Simulation summary

Heusler LiNi2Ge (space group Fm-3m, no. 225)
functional: r2SCAN
relative increase in electrical resistivity with temperature at 300 K: 0.36 % per K
volume resistivity at 77 K: 1.6 μΩ·cm
resistivity of a 8 nm nanowire along the most favorable of the three axes at 300 K: 20 μΩ·cm
current-weighted carrier mean free path ℓ (300 K): 10 nm
Drude lifetime τD at T = 300 K: 12 fs
electronic heat conductivity λe at 300 K by the Wiedemann–Franz–Lorenz law: 77 W m-1 K-1

orthorhombic Sc2Mn3Co (space group Cmcm, no. 63)
functional: r2SCAN+SOC
orbital moment μL of Co for spins parallel to the a axis: 0.033 μ_B
orbital moment μL of Co for b-axis magnetisation: 0.034 μ_B

tetragonal RaSrCl4 (space group P4/mmm, no. 123)
functional: r2SCAN+rVV10
electron effective mass m*: 0.49 mₑ

V6SiC3 (space group P21/m), wavelength: 633, thickness: 10
functional: PBEsol, from the optical spectrum
free-carrier plasma energy: 2.63 eV

hexagonal Dy5Si3B (space group P6_3/mcm, no. 193)
functional: r2SCAN
average Bader volume of Dy: 17.7 Å³
average Bader volume of Si: 31.1 Å³
average Bader volume of B: 18.3 Å³

tetragonal Cu2ZnHfS4 (space group I-42m, no. 121)
functional: HSE06
high-frequency dielectric constant ε∞: 6.41
real part of the refractive index: 2.53
birefringence δ: 0.043
below-gap reflectance: 0.188
electronic dipole polarizability: 24.2 Å³ per formula unit

tetragonal Ti2NbCN2(110) surface (space group I4/mmm, no. 139), t_film = 8.6 Å
functional: LDA
electronic DOS in a window of about ±0.2 eV centered on the Fermi energy: 0.440 states/eV per atom

monoclinic KLiPO3F·H2O (space group P2_1/c, no. 14)
functional: r2SCAN+SOC
energy separation of the spin-split valence bands: 0.00 meV
valence-band linear Rashba/Dresselhaus spin-splitting coefficient: 0.00 eV Å
magnitude of the conduction-band spin splitting: 0.00 meV
CB spin-splitting coefficient α: 0.00 eV Å

spinel MgRh2O4
functional: r2SCAN
formation enthalpy: -1.5 eV atom⁻¹

monoclinic Rb2NaYCl6 (space group P2_1/c, no. 14)
functional: r2SCAN+rVV10
rubidium 4p occupation number per atom: 6.0
mean energy of the filled rubidium 4p states measured from the valence band edge: -8.18 eV
yttrium 4d occupation number per atom: 1.6
chlorine 3p occupation number per atom: 5.6
mean energy of the filled chlorine 3p states measured from the valence band edge: -0.88 eV

tetragonal Hf3TaCu4 (space group P4/mmm, no. 123)
functional: MACE-MPA-0 (machine-learned potential)
Hill shear modulus: 32.94 GPa
Young's modulus (Voigt–Reuss–Hill average): 91.03 GPa
C11: 138.3 GPa
C12: 125.5 GPa
C13: 119.0 GPa
C33: 153.0 GPa

monoclinic Rb2CaCu3F12 (space group C2/m, no. 12)
functional: r2SCAN
ωp: 1.26 eV
rms Fermi velocity ⟨v_F²⟩^(1/2): 1.84 ×10⁵ m/s
ρ·λ: 75.1 ×10⁻¹⁶ Ω m²
smallest principal plasma frequency: 0.04 eV
largest principal plasma frequency: 2.01 eV
ρ0λ along the best axis: 36.4 ×10⁻¹⁶ Ω m²

Ba2Ag4Sn5 (space group Immm)
functional: r2SCAN
zz component of the Ba electric-field-gradient tensor in its principal axis system: 3.87 ×10²¹ V/m²
EFG asymmetry parameter η at the Ba site: 0.12
magnitude of the Ba quadrupole coupling constant: 22.1 MHz
max. NQR freq. (Ba): 11.1 MHz
zz component of the Ag electric-field-gradient tensor in its principal axis system: -5.27 ×10²¹ V/m²
EFG asymmetry parameter η at the Ag site: 0.14

rhombohedral Ca2La2Pt3 (space group R-3m, no. 166)
functional: r2SCAN
reflectivity for light of wavelength 450 nm: 43 %
reflectivity for light of wavelength 550 nm: 38 %
reflectivity for light of wavelength 633 nm: 41 %
reflectivity for light of wavelength 650 nm: 46 %

orthorhombic Ca3LaTe4 (space group Cmmm, no. 65)
functional: r2SCAN+rVV10
volume-specific absorption cross-section σ_abs/V of a small sphere in H₂O (400–700 nm): 1.9 μm²/μm³
volume-specific absorption cross-section σ_abs/V of a small sphere in H₂O (700–1350 nm): 11 μm²/μm³

InSbSe (space group Pm), sheet, 4 layers
functional: rVV10
energy of cleavage: 0.4 J/m²

Ga4In2PSb5 (space group P3m1)
functional: BEEF-vdW
min. optical phonon freq. at Γ (imag. as negative): 28.95 cm^-1

cubic Ti12SiN16 (space group I-43m, no. 217), face: (1 0 0)
functional: r2SCAN
weighted surface energy γ̄ (Wulff shape): 1.33 J/m²
equilibrium morphology flatness: 1
crystal elongation from the Wulff construction: 1
ΔEf (5 nm particle): -1.591 eV atom⁻¹

tetragonal SrSiAs2 (space group I-42d, no. 122)
functional: r2SCAN+rVV10
electron effective mass m*: 0.44 mₑ

Sc5Ag4Zn (space group P4/mmm), (100) surface, ending in 4 Ag (out of Ag4Zn) over 5 Sc
functional: r2SCAN
E_vac − EF: 4.0 eV

monoclinic KTiPSe5 (space group C2/m, no. 12)
functional: r2SCAN+SOC
remark: The undoped crystal's own electrons and holes change the coefficient by 10 μV/K or more up to 10¹⁹ per cm³ at 900 K, and the second set's often at heavier doping and lower temperature too. Those values hang on the gap, and on giving electrons and holes the same relaxation time. r2SCAN usually makes a gap too narrow. HSE06 gives these bands a gap of 1.63 eV
Seebeck coefficient S (undoped, DOS scattering, 600 K): -181 uV/K
Seebeck coefficient S (undoped, DOS scattering, 900 K): -183 uV/K

K3TcO2(CN)4 (space group P-1)
functional: r2SCAN
electron effective mass m*: 17.00 mₑ

TlSc3N2 (space group P63/mmc)
functional: r2SCAN
calculated band gap: 0.0 eV

monoclinic ordered In0.5Ga0.5AlO3 (space group C2/c, no. 15), electron transport
functional: HSE06+SOC
S at carrier concentration 1e+18 cm⁻³ and T = 600 K: -453 uV/K
S at carrier concentration 1e+19 cm⁻³ and T = 600 K: -260 uV/K
S at carrier concentration 1e+20 cm⁻³ and T = 600 K: -97 uV/K

rhombohedral GaBP2 (space group R3m, no. 160)
functional: r2SCAN
a: 3.528 Å
c lattice constant: 17.61 Å
crystal density: 3.740 g/cc
mean nearest-neighbor separation: 2.075 Å
shortest Ga–neighbor distance in the first coordination shell: 2.251 Å
distance from Ga to its farthest first-shell neighbor: 2.337 Å

orthorhombic BaV2O6·H2O (space group P2_12_12_1, no. 19)
functional: PBE+U
modulus of elasticity in shear (isotropic): 14.4 GPa
isotropic Young's modulus: 35.3 GPa
effective isotropic Poisson ratio: 0.229
C11: 51.4 GPa
C12: 18.7 GPa
C13: 13.1 GPa

BaNb2O6 (space group Pbam), N on O's site, site 4h at 0.11 0.8 0.5
functional: r2SCAN with HSE06 band edges
full width at half maximum of the emission band at 300 K for electron capture at charge 0: 0.71 eV

triclinic C18H14O2 (space group P-1, no. 2)
functional: r2SCAN+rVV10
average Bader volume of C: 10.2 Å³
average Bader volume of H: 6.1 Å³
average Bader volume of O: 16.7 Å³

monoclinic Sr3Ga4Al7 (space group C2/m, no. 12)
functional: r2SCAN
N(EF): 0.28 per eV per atom

rhombohedral Al2MoO6 (space group R3, no. 146)
functional: r2SCAN
formation enthalpy: -2.6 eV atom⁻¹

hexagonal Nb2Fe3Pt (space group P6_3/mmc, no. 194)
functional: r2SCAN
total magnetic moment per atom: 0.0 Bohr magnetons per atom

Fe4Pt3Ni (space group Pmmm)
functional: PBEsol
electronic DOS in a window of about ±0.2 eV centered on the Fermi energy: 0.694 states/eV per atom
spin polarization P close to the Fermi level: -31.40 %
maximum site-projected spin moment: 2.836 μ_B
magnetocrystalline anisotropy K per atom (K > 0 for an easy axis): -0.681 meV/atom
magnetocrystalline anisotropy energy per unit volume (positive values favor an easy axis): -8.537 MJ/m³
mL (most magnetic element): 0.058 μ_B